Task: estimate the r2SCAN result for Ba₂Ag₄In₃Sn (P-4m2, no. 115).
Answer: In 5p electron count per atom (filled states) 2.6, barycentre of the filled part of the In 5p band referenced to the Fermi energy -2.06 eV, Sn 5s electron count per atom (filled states) 1.6, barycentre of the filled part of the Sn 5s band referenced to the Fermi energy -7.08 eV, Sn 5p electron count per atom (filled states) 3.1 and barycentre of the filled part of the Sn 5p band referenced to the Fermi energy -2.31 eV

Task: estimate the r2SCAN result for TiTe4 (P4/mcc).
Answer: unscreened plasma frequency 2.0 eV, RMS Fermi speed 0.38 ×10⁶ m/s, spin-summed density of states at the Fermi energy 0.31 per eV per atom, electron–phonon coupling constant λ 0.28, λtr 0.33 and phonon energy at 50% of the integrated transport EPC strength λtr 11 meV

Task: estimate the HSE06 result for Cs2NaPbF6 (Fm-3m).
Answer: calculated direct band gap 1.54 eV and calculated Eg (with SOC) 1.27 eV

Task: estimate the r2SCAN result for BiZr2O2 (I4/mmm).
Answer: D(EF) 0.30 per eV per atom

Q: What does r²SCAN + spin-orbit coupling give for electron transport in Ba₃P₃N₇ (P2/c, no. 13)?
A: The S (300 K, doping 1e+18 cm⁻³) is -653 μV/K, the S (300 K, doping 1e+19 cm⁻³) is -455 μV/K, the S (300 K, doping 1e+20 cm⁻³) is -260 μV/K and the S (300 K, doping 1e+21 cm⁻³) is -85 μV/K.

Q: What does r²SCAN+rVV10 give for a film of TaN (100) (Fm-3m) on Cs₂TeBr₆ (100) (Fm-3m) (remark: this method failed a lab check: work of separation)?
A: The work of separation (WoS) is 0.27 J m-2.

Q: What does r2SCAN give for a-Si₀.₈B₀.₂O₁.₉/GaN (remark: a learned potential made the glass)?
A: The density of the dielectric is 2.18 g/cm³ and the high-frequency dielectric constant of the insulator is 2.14.

Q: What does r2SCAN give for ZrPtAl (P-62m, no. 189)?
A: The unscreened Drude plasma frequency ħω_p is 3.26 eV, the minimum unscreened plasma energy over polarizations is 2.40 eV, the lowest plasmon energy ħω_pl is 16.92 eV, the solar absorptance of an opaque sample is 43 %, the daylight transmittance of a 10 nm film is 20 % and the energy width ΔE of the hyperbolic window is 0.00 eV.

Task: estimate the r²SCAN + spin-orbit coupling result for electron transport in Ba₃LaIrO₆ (R-3c, no. 167).
Answer: largest ratio of power factor to scattering time at 300 K 8.3 ×10¹⁰ W/(m K² s), largest ratio of power factor to scattering time at 600 K 20 ×10¹⁰ W/(m K² s) and largest ratio of power factor to scattering time at 900 K 28 ×10¹⁰ W/(m K² s)

Q: What does HSE06 + spin-orbit coupling give for electron transport in RhAsSe (P2₁3, no. 198)?
A: The S (600 K, doping 1e+18 cm⁻³) is -744 μV/K, the S (600 K, doping 1e+19 cm⁻³) is -546 μV/K, the S (600 K, doping 1e+20 cm⁻³) is -352 μV/K and the S (600 K, doping 1e+21 cm⁻³) is -177 μV/K.

Task: estimate the r2SCAN result for Y₂CoRh (P4/mmm, no. 123).
Answer: unscreened Drude plasma frequency ħω_p 1.98 eV, minimum unscreened plasma energy over polarizations 1.59 eV, lowest plasmon energy ħω_pl 10.57 eV, −Re(ε)/Im(ε) at a wavelength of 633 nm 0.20, solar absorptance of an opaque sample 43 % and daylight transmittance of a 10 nm film 29 %

Task: estimate the r2SCAN result for alpha-magnesium pyrovanadate (at 600 K).
Answer: lattice heat conductivity 3.6 W m⁻¹ K⁻¹, monoisotopic lattice thermal conductivity 3.6 W m⁻¹ K⁻¹, κL at 100 nm grain size 2.9 W m⁻¹ K⁻¹, lattice thermal diffusivity αL 1.1 mm²/s, heat capacity at constant volume (Cv) 3.19 MJ/(m³ K) and Cv-weighted anharmonic phonon linewidth as % of frequency 3.3

Q: What does r2SCAN give for NbTe3 (Cmcm)?
A: The RMS Fermi speed is 0.48 ×10⁶ m/s, the logarithmic average phonon frequency ω_log is 11 meV, the ħω̄_2 is 14 meV, the product λ⟨ω²⟩ of electron-phonon coupling strength and mean-square phonon energy is 100 meV², the phonon energy at which the cumulative electron-phonon coupling λ(ω) reaches half its total is 11 meV and the energy of the highest-frequency phonon mode is 28 meV.

Q: What does r²SCAN+rVV10 give for C14H14CoN8O2 (P21/c)?
A: The Co 3d electron count per atom (filled states) is 7.3, the barycentre of the filled part of the Co 3d band referenced to the valence band edge Ev is -2.00 eV, the C 2p electron count per atom (filled states) is 2.5, the barycentre of the filled part of the C 2p band referenced to the valence band edge Ev is -5.84 eV, the O 2p electron count per atom (filled states) is 4.5 and the barycentre of the filled part of the O 2p band referenced to the valence band edge Ev is -4.56 eV.

Task: estimate the r2SCAN result for TiIr6Ga5 (Immm).
Answer: Bader volume averaged over Ti sites 8.5 Å^3, Bader volume averaged over Ir sites 18.3 Å^3 and Bader volume averaged over Ga sites 10.0 Å^3

Task: estimate the r²SCAN+rVV10 result for Ba₃LuCrS₆ (R-3c, no. 167).
Answer: electron density-of-states effective mass 4.7 m0, CB effective density of states at 300 K 2.6e+20 cm⁻³, energy separation to the next conduction band of the same spin 0.00 eV, mh* 6.9 m0, hole DOS mass mdh 7.0 m0 and hole effective density of states (Nv) at 300 K 4.7e+20 cm⁻³

Q: What does r²SCAN+rVV10 give for Tl₂SrTiS₄ (P2₁2₁2, no. 18)?
A: The dn_avg/dP is 42.25 10⁻³ per GPa, the max. AOFM for longitudinal acoustic waves is 94.35 10⁻¹⁵ s³/kg and the maximum Brillouin figure of merit n⁷p²/(ρv) is 1950 10⁻⁹ m² s/kg.

Task: estimate the r2SCAN result for NbFeRh₆ (P4/mmm, no. 123).
Answer: Nb 4d projected DOS at the Fermi level (states/eV per Nb atom) 0.34, Fe 3d projected DOS at the Fermi level (states/eV per Fe atom) 0.39 and Rh 4d projected DOS at the Fermi level (states/eV per Rh atom) 0.61

Q: What does r²SCAN+U give for Ca₂Fe₂₂O₃₃ (P1, no. 1)?
A: The me*[100] is 1.2 m0 and the electron effective mass m* along a direction tilted 5° from the reciprocal axis b* is 8.9 m0.

Task: estimate the r2SCAN result for RbFeTiS₃ (Cmcm, no. 63).
Answer: splitting between the top valence band and the next same-spin band 0.01 eV

Task: estimate the r²SCAN+rVV10 result for Sr2SeS (R-3m).
Answer: largest principal value of the r2SCAN BTE lattice thermal conductivity tensor at 300 K 8.53 W m⁻¹ K⁻¹

Task: estimate the r2SCAN result for Mn3Ni9Ga4 (P4/mmm).
Answer: formation energy per atom -0.4 eV per atom

Task: estimate the r2SCAN result for AgBSe₂ (I-42d, no. 122).
Answer: electron effective mass m* 0.29 m0

Task: estimate the r²SCAN with HSE06 band edges result for the platinum vacancy in Ba₃ZnPtO₆ (R-3c, no. 167) (remark: further charges may be stable).
Answer: ZPL energy for electron capture by the -3 charge state 2.72 eV, dFC (electron capture, initial charge state -3) 0.78 eV, average phonon energy ⟨ħω⟩ for electron trapping at a defect of charge -3 67 meV, lower bound on the electron–phonon coupling strength (Huang–Rhys S) for electron capture at defect charge -3 11.7, classical barrier for nonradiative electron capture in the -3 charge state 1.21 eV and emission peak energy for radiative electron capture in charge state -3 1.94 eV

Task: estimate the r2SCAN result for Na₃PaHf₂S₆ (C2/m, no. 12).
Answer: mean atomic volume 20 Å³/atom

Task: estimate the HSE06 result for In₂SnS (I-42d, no. 122).
Answer: calculated direct band gap 0.29 eV, calculated Eg (with SOC) 0.21 eV and calculated min. direct gap (incl. SOC) 0.25 eV

Q: What does r2SCAN give for ZnSn (P6₃/mmc, no. 194)?
A: The volume-specific absorption cross-section σ_abs/V of a small sphere in H₂O (400–700 nm) is 7.9 μm²/μm³ and the volume-specific absorption cross-section σ_abs/V of a small sphere in H₂O (700–1350 nm) is 1.2 μm²/μm³.

Q: What does PET-OMAD-S (machine-learned potential) give for SrMg₂SbBi (P3m1, no. 156)?
A: The lowest optical phonon frequency at Γ (imaginary shown as negative) is 63.70 cm-1, the Tr(κL)/3 at 300 K is 3.017 W m⁻¹ K⁻¹, the κ_lat ⊥ c at 300 K is 3.166 W m⁻¹ K⁻¹, the κph ∥ c at 300 K is 2.718 W m⁻¹ K⁻¹ and the directionally averaged lattice thermal conductivity at 300 K without isotope scattering is 3.039 W m⁻¹ K⁻¹.

Task: estimate the r²SCAN+rVV10 result for a film of MoN (10-10) (P6₃mc) on SrZrO₃ (010) (Pnma).
Answer: minimum interfacial distance 2.19 Å

Task: estimate the r²SCAN+U result for Ac₂CuO₄ (I4/mmm, no. 139).
Answer: energy above hull (E_hull) 0.0 meV/atom, density 9.44 g/cm³ and spin-orbit-corrected formation energy per atom -2.898 eV per atom

Task: estimate the r²SCAN + spin-orbit coupling result for valence-band holes in distrontium cerate (Sr₂CeO₄) (Pbam, no. 55).
Answer: S (300 K, doping 1e+18 cm⁻³) 646 μV/K, S (300 K, doping 1e+19 cm⁻³) 449 μV/K, S (300 K, doping 1e+20 cm⁻³) 260 μV/K and S (300 K, doping 1e+21 cm⁻³) 120 μV/K

Q: What does r2SCAN give for Ti5Si3 (P63/mcm)?
A: The Ti 3d projected DOS at the Fermi level (states/eV per Ti atom) is 0.70 and the Si 3p projected DOS at the Fermi level (states/eV per Si atom) is 0.052.